First-principles data

| formula | symmetry | system | method | remark | result |
|---|---|---|---|---|---|
| Ba1 Mg1 Si1 | #62 | electrons | r2SCAN+SOC | The undoped crystal's own electrons and holes change the coefficient by 10 μV/K or more up to 10¹⁸ per cm³ at 300 K, up to 10¹⁹ at 600 K and up to 10²⁰ at 900 K, and the second set's often at heavier doping and lower temperature too. Those values, of which some even have their sign reversed, hang on the gap, and on giving electrons and holes the same relaxation time. r2SCAN usually makes a gap too narrow. HSE06 gives these bands a gap of 0.37 eV | peak τ-scaled power factor σS²/τ at 300 K under the constraint abs(S) ≥ 100 μV K⁻¹ 6.7 ×10¹⁰ W/(m K² s) |
| (100)-oriented Ca3 Ga4 Ge2 surface | #12 | terminated by half a layer of Ca, with Ga beneath | r2SCAN | - | outward relaxation of surface Ca atoms relative to the slab center -0.39 Å |
| In2 S1 Sb1 Se1 | #164 | elements: metals | r2SCAN+rVV10 | - | minimum site-exchange energy of two unlike atoms 2.72 eV |
| (110)-oriented Ag1 Ni1 Pt2 surface | #123 | t<sub>film</sub> = 5.8 Å | r2SCAN | doubtful: it includes the strain energy of another functional's geometry | E<sub>surf</sub> 1.9 J/m^2 |
| N8 Sc3 Zr5 | #166 | - | r2SCAN | - | mean atomic volume 12 Å^3/atom |
| Fe6 Ge1 Ni1 | #12 | - | r2SCAN | metallic, and in good metals electrons carry most of the heat | K/G 3.49; longitudinal wave speed c<sub>L</sub> 5.28 km s⁻¹; shear-wave speed c<sub>s</sub> 2.40 km s⁻¹; average acoustic velocity 2.71 km s⁻¹; Debye temperature T<sub>D</sub> 353 K; minimum lattice thermal conductivity κ<sub>min</sub> 1.1 W m⁻¹ K⁻¹ |
| YRh<sub>5</sub> on N-terminated diamond(001) | - | - | r2SCAN | - | specific interfacial energy 2.87 J/m^2 |
| Cd3 Hg1 O4 | #31 | - | r2SCAN+SOC | The undoped crystal's own electrons and holes change the coefficient by 10 μV/K or more up to 10²⁰ per cm³ at 300 K, up to 10²⁰ at 600 K and up to 10²¹ at 900 K, and the second set's often at heavier doping and lower temperature too. Those values, of which some even have their sign reversed, hang on the gap, and on giving electrons and holes the same relaxation time. r2SCAN usually makes a gap too narrow. HSE06 gives these bands a gap of 0.56 eV | Seebeck coefficient S<sub>c</sub> of the undoped material at 300 K -91 μV K⁻¹; Seebeck coefficient S<sub>c</sub> of the undoped material at 600 K -89 μV K⁻¹; Seebeck coefficient S<sub>c</sub> of the undoped material at 900 K -89 μV K⁻¹ |